Calculated properties

Within r2SCAN, O substituting for N in LaNiSiN (P4/nmm) (1 in 8) is found to have a substitutional energy of -2.63 eV.
CrNa₃Sc₃Se₈ (R3̄m, #166) was studied in r2SCAN, where its magnetic moment per atom equals 0.00 Bohr magnetons per atom.
Within r2SCAN, Ag₃Ga₄ (P1̄, #2) is found to have an elastic tensor component C24 of 29.2 GPa, an elastic tensor component C25 of -0.5 GPa, an elastic tensor component C26 of -1.1 GPa, an elastic tensor component C34 of 13.3 GPa, an elastic tensor component C35 of -2.0 GPa and an elastic tensor component C36 of -0.3 GPa.
Within r2SCAN, BaO₁₂Rh₂Se₄ (P2/c, #13) is found to have a shortest Se–O bond length of 1.70 Å, a shortest Rh–O bond length of 2.02 Å and a shortest Ba–O bond length of 2.74 Å.
Within r2SCAN+rVV10, As₄CdIn₂Sn (I4̄2m, #121) is found to have an average on-site harmonic force constant for cadmium of 90 N/m, an average on-site harmonic force constant for indium of 128 N/m, an average on-site harmonic force constant for tin of 165 N/m and an average on-site harmonic force constant for arsenic of 148 N/m.
Hg3CdSe2Te2 (R3m) was studied in r2SCAN+SOC, where its enthalpy of formation equals -0.35 eV/atom.
BrI₃Ti₂ (Pmn2₁, #31) was studied in r2SCAN+U+rVV10 shifted to the HSE06 gap, where its refractive index extrapolated to infinite wavelength equals 2.11, its high-frequency relative permittivity equals 4.44, its index of refraction n for 589 nm light equals 2.20, its birefringence Δn at long wavelengths equals 0.096, its birefringence at a wavelength of 589 nm equals 0.156 and its direct optical absorption onset E_onset at 1 μm⁻¹ equals 2.67 eV.
Ba₂CrS₄ (Pnma, #62) was studied in r2SCAN+rVV10 shifted to the HSE06 gap, where its refractive index extrapolated to infinite wavelength equals 2.51, its high-frequency relative permittivity equals 6.28, its index of refraction n for 589 nm light equals 2.65, its birefringence Δn at long wavelengths equals 0.134, its birefringence at a wavelength of 589 nm equals 0.550 and its direct optical absorption onset E_onset at 1 μm⁻¹ equals 1.75 eV.
Within r2SCAN, NbO₂ (I4₁/amd, #141) is found to have a spectral extent of optical hyperbolicity of 1.16 eV and a mean imaginary dielectric constant ε₂ due to interband transitions at wavelengths of 800 to 2500 nm of 1.6.
Within r2SCAN, recoil-free γ-ray resonance absorption by iridium-193 in Ga₂IrTi₃ (C2/c, #15) is found to have a δ(Ir) relative to metallic Ir of 1.19 mm/s.
Within r2SCAN + spin-orbit coupling, Ba₅S₆Sr (C2/m, #12) is found to have a SOC-induced split-off energy of the valence band of 0.13 eV, a valence-band spin-splitting energy of 0.00 meV, a spin-splitting parameter α of the valence band of 0.00 eV Å, a spin splitting Δ_CB of 0.00 meV and a spin-splitting strength α in the conduction band of 0.00 eV Å.
Cl₆Cs₂Cu₂Hg (C2/m, #12) was studied in r2SCAN + spin-orbit coupling, where its r2SCAN-calculated gap including spin-orbit effects equals 0.26 eV.
Within HSE06, Ca₃Ga₂O₁₂Si₃ (Ia3̄d, #230) is found to have a theoretical direct band gap of 6.51 eV and a theoretical band gap including spin-orbit coupling of 6.51 eV.
Within r2SCAN, AlGa₂P₃ (I4̄m2, #119) (-0.75% isotropic strain within the (001) plane) is found to have an E_strained − E_unstrained of 1.187 meV/atom and an average in-plane stress (tensile positive) of -1.167 GPa.
The (211) surface of PbSn2O6 (Pbcn) was studied in r2SCAN, where its surface energy per unit area equals 1.40 J/m^2.
Br₅Cl₂Cs₃Hg₂ (I4/mmm, #139) was studied in r2SCAN+rVV10, where its shortest Hg–Cl bond length equals 2.61 Å, its shortest Hg–Br bond length equals 2.78 Å, its shortest Cs–Cl bond length equals 3.40 Å and its shortest Cs–Br bond length equals 3.68 Å.
Ge₄N₃Sc₁₀ (I4/mmm, #139) was studied in r2SCAN, where its bulk elastic modulus equals 113 GPa.
Within r2SCAN with HSE06 band edges, an aluminum substitutional on titanium in MgO₁₀P₂Ti₂ (P2₁/c, #14) (in the growth limit that most favours this defect) is found to have a defect formation energy of the +2 charge state for E_F at the valence band edge of 0.87 eV and a defect formation energy of the -1 charge state for E_F at the valence band edge of 3.48 eV.
Within r2SCAN, Nb2Co2AlBi (I-42d) is found to have an electric field gradient V_zz at Nb of -4.13 ×10²¹ V/m², an EFG asymmetry parameter η at the Nb site of 0.88, a Nb quadrupolar coupling magnitude of 31.9 MHz, a highest nuclear quadrupole resonance frequency of niobium of 4.98 MHz, an electric field gradient V_zz at Co of 4.55 ×10²¹ V/m² and an EFG asymmetry parameter η at the Co site of 0.95.
Within HSE06, Cs₂O₃Pb (Cmcm, #63) is found to have a high-frequency relative permittivity of 3.54, a n of 1.88, an optical anisotropy Δn of 0.145, a normal-incidence reflectance below the band gap of 0.094 and an optical polarizability of 14.9 Å³ per formula unit.
Within HSE06, the (111) facet of double perovskite Ba₂MoNiO₆ (terminated by a half-occupied layer of Ni over BaO₃, from the bulk band edges) is found to have a surface EA of 1.86 eV.
Within PBEsol+DMFT, MnPtSi2 (P21) is found to have a largest lasting magnetic moment of any d shell in the paramagnetic regime of 0.934 μB, a maximum instantaneous local moment of a d shell of 2.035 μB and a QP mass enhancement of 2.119.
Within HSE06, Ag₆BaF₁₂ (R3̄m, #166) is found to have a high-frequency relative permittivity of 13.8, a n of 3.72, an optical anisotropy Δn of 2.816, a normal-incidence reflectance below the band gap of 0.332 and an optical polarizability of 53.6 Å³ per formula unit.
Within r2SCAN+rVV10 shifted to the HSE06 gap, BrKO₂S (Pmmn, #59) is found to have a theoretical energy difference ΔE (absorption onset minus band gap) of 0.01 eV, a direct optical absorption onset E_onset at 10 μm⁻¹ of 2.70 eV, an α_direct at λ = 589 nm of 0.00 per μm and a theoretical maximum power conversion efficiency of a 0.5 μm thick solar cell from direct absorption of 8.8 %.
Within r2SCAN, Ag₅S₆Sr₂Y (C2/m, #12) is found to have an isochoric specific heat capacity (298 K) of 0.333 J/g·K.
An isolated sheet of Br₂CdI₂Pb (C2/m, #12) (number of layers: 1) was studied in rVV10, where its surface EA equals 4.14 eV.
NpBr3 (Cmcm) was studied in r2SCAN+rVV10, where its Pugh ratio (K/G) equals 1.69, its longitudinal sound velocity equals 2.64 km/s, its transverse acoustic velocity equals 1.52 km/s, its v_m equals 1.69 km/s, its T_D equals 162 K and its minimum lattice thermal conductivity equals 0.33 W m-1 K-1.
Within r2SCAN, the (101̄4) facet of O₆PbTa₂ (R3̄m, #166) is found to have a surface energy per unit area of 1.00 J/m^2.
CoTa (Pnma, #62) was studied in r2SCAN, where its (ρλ)_max (worst transport axis) equals 49.2 ×10⁻¹⁶ Ω m².
Within r2SCAN+rVV10 with HSE06 band edges, interstitial hydrogen in AsCsSe₂ (Pbca, #61) (in the growth limit that most favours this defect) (remark: further charges may be stable) is found to have a defect formation energy of the +1 charge state for E_F at the valence band edge of 0.64 eV and a defect formation energy of the -1 charge state for E_F at the valence band edge of 2.40 eV.
Cd₂STe (R3m, #160) was studied in r2SCAN+rVV10, where its electric field gradient V_zz at Te equals 10.8 ×10²¹ V/m², its EFG asymmetry parameter η at the Te site equals 0.00, its electric field gradient V_zz at S equals -2.12 ×10²¹ V/m², its EFG asymmetry parameter η at the S site equals 0.00, its S quadrupolar coupling magnitude equals 3.55 MHz and its highest nuclear quadrupole resonance frequency of sulfur equals 1.78 MHz.
Within r2SCAN+rVV10, Sn4Se3S (Pmn21) is found to have a shortest Sn–S bond length of 2.65 Å and a shortest Sn–Se bond length of 2.81 Å.